Q: What does PBEsol+DMFT give for CoAl$_{2}$ (I4/mmm)?
A: The electronic specific-heat coefficient γ is 4.815 mJ/(mol K²).

Q: What does PBEsol+DMFT give for V$_{2}$Ir$_{3}$Zn (P4/mmm)?
A: The electronic specific-heat coefficient γ is 16.254 mJ/(mol K²).

Q: What does PBEsol+DMFT give for HfZr2MoN4 (P-6m2)?
A: The electronic specific-heat coefficient γ is 9.840 mJ/(mol K²).

Task: estimate the PBEsol+DMFT result for CrCo$_{3}$ (P6$_{3}$/mmc).
Answer: electronic specific-heat coefficient γ 18.320 mJ/(mol K²)

Q: What does PBEsol+DMFT give for MgRuGa (Pmmm) (+0.8% equibiaxial strain in (100))?
A: The electronic specific-heat coefficient γ is 5.787 mJ/(mol K²).

Task: estimate the PBEsol+DMFT result for ScTiCu$_{4}$Ga$_{2}$ (P4/mmm).
Answer: electronic specific-heat coefficient γ 23.432 mJ/(mol K²)

Q: What does PBEsol+DMFT give for a (110)-oriented TiNi$_{8}$ surface (I4/mmm) (15.8 Å slab)?
A: The electronic specific-heat coefficient γ is 83.259 mJ/(mol K²).

Task: estimate the PBEsol+DMFT result for MnFe$_{3}$CoNi (P4mm).
Answer: electronic specific-heat coefficient γ 67.14 mJ/(mol K²)

Task: estimate the PBEsol+DMFT result for Ta2MoCN2 (Ama2, No. 40).
Answer: electronic specific-heat coefficient γ 2.166 mJ/(mol K²)

Task: estimate the PBEsol+DMFT result for B19 TiAu (Pmma) (at 10 GPa).
Answer: electronic specific-heat coefficient γ 11.770 mJ/(mol K²)

Task: estimate the PBEsol+DMFT result for AgCuO$_{2}$ (P2$_{1}$/c).
Answer: electronic specific-heat coefficient γ 4.028 mJ/(mol K²)

Task: estimate the PBEsol+DMFT result for a 2D sheet of CuClI (C2/m) (2L).
Answer: electronic specific-heat coefficient γ 4.173 mJ/(mol K²)

Task: estimate the PBEsol+DMFT result for Ta2W3Mo4 (P-3m1).
Answer: electronic specific-heat coefficient γ 8.640 mJ/(mol K²)

Task: estimate the PBEsol+DMFT result for MnCoB2 (Pmc21).
Answer: electronic specific-heat coefficient γ 17.816 mJ/(mol K²)

Q: What does PBEsol+DMFT give for TaWMo$_{2}$P$_{4}$ (Fmm2)?
A: The electronic specific-heat coefficient γ is 7.328 mJ/(mol K²).

Task: estimate the PBEsol+DMFT result for NbFeIrNi (Pmmm) (-4.5% equibiaxial strain in (001)).
Answer: electronic specific-heat coefficient γ 15.544 mJ/(mol K²)

Task: estimate the PBEsol+DMFT result for a (11-20)-oriented CoNiCu$_{2}$ surface (R-3m) (3.7 Å slab).
Answer: electronic specific-heat coefficient γ 97.76 mJ/(mol K²)

Task: estimate the PBEsol+DMFT result for CoNi$_{2}$ (C2/m) (uniaxial strain ∥ [010]: -3%, transverse dimensions constant).
Answer: electronic specific-heat coefficient γ 52.20 mJ/(mol K²)

Task: estimate the PBEsol+DMFT result for Nb$_{2}$S (P4/nmm) (+2% uniaxial deformation along [110]).
Answer: electronic specific-heat coefficient γ 5.832 mJ/(mol K²)

Task: estimate the PBEsol+DMFT result for HfZrMo2Si2 (I4mm).
Answer: electronic specific-heat coefficient γ 7.704 mJ/(mol K²)

Q: What does PBEsol+DMFT give for NiInSn (I4/mmm)?
A: The electronic specific-heat coefficient γ is 3.165 mJ/(mol K²).

Task: estimate the PBEsol+DMFT result for Rh$_{3}$PdGa$_{2}$ (P-3m1).
Answer: electronic specific-heat coefficient γ 11.214 mJ/(mol K²)

Task: estimate the PBEsol+DMFT result for NiHfAs$_{2}$ (P4/nmm).
Answer: electronic specific-heat coefficient γ 3.192 mJ/(mol K²)

Q: What does PBEsol+DMFT give for LuCoGe3 (I4mm)?
A: The electronic specific-heat coefficient γ is 3.750 mJ/(mol K²).

Q: What does PBEsol+DMFT give for Ni$_{2}$CuAl$_{5}$ (P2) (same cell size and shape as Ni$_{2}$AgAl$_{5}$)?
A: The electronic specific-heat coefficient γ is 7.032 mJ/(mol K²).

Q: What does PBEsol+DMFT give for Sc$_{3}$MoN$_{4}$ (P2/c)?
A: The electronic specific-heat coefficient γ is 3.728 mJ/(mol K²).

Task: estimate the PBEsol+DMFT result for Hf$_{2}$Mn$_{3}$Fe (R-3m).
Answer: electronic specific-heat coefficient γ 46.602 mJ/(mol K²)

Task: estimate the PBEsol+DMFT result for CaCo$_{2}$Sb$_{2}$ (I4/mmm).
Answer: electronic specific-heat coefficient γ 28.930 mJ/(mol K²)

Task: estimate the PBEsol+DMFT result for Ni$_{3}$Cu$_{2}$Ga (P2/m).
Answer: electronic specific-heat coefficient γ 11.580 mJ/(mol K²)

Q: What does PBEsol+DMFT give for ScRh4In3 (C2/m)?
A: The electronic specific-heat coefficient γ is 8.864 mJ/(mol K²).

Q: What does PBEsol+DMFT give for Ti$_{4}$NbCu$_{3}$ (P4/mmm)?
A: The electronic specific-heat coefficient γ is 51.944 mJ/(mol K²).

Q: What does PBEsol+DMFT give for CoNiAl$_{5}$ (Cm)?
A: The electronic specific-heat coefficient γ is 13.125 mJ/(mol K²).